First-principles data

With hybrid DFT (HSE06), we obtain for Gd4SnSe3 (R-3m) (remark: the magnetic order is undecided) a largest local moment of 7.16 Bohr magnetons, a J_s of 1.60 T and an energy gain of the FM state over the most stable alternative spin configuration of 11 meV per magnetic atom.
With DFT (r2SCAN), we obtain for MgIn14RuO24 (C2) (remark: the magnetic order is undecided) a largest local moment of 1.16 Bohr magnetons, a J_s of 0.05 T and an energy gain of the FM state over the most stable alternative spin configuration of 0.0 meV per magnetic atom.
With r²SCAN+U, we obtain for Ni2Ge3O6(CO3)2 (C2/m) a largest local moment of 1.68 Bohr magnetons, a J_s of 0.00 T and an energy gain of the FM state over the most stable alternative spin configuration of -14 meV per magnetic atom.
Calculations on Ru7IrO16 (Immm) with DFT (r2SCAN) yield a largest local moment of 0.70 Bohr magnetons, a J_s of 0.03 T, an absolute value of the spin polarization at E_F of 6 % and an energy gain of the FM state over the most stable alternative spin configuration of -19 meV per magnetic atom.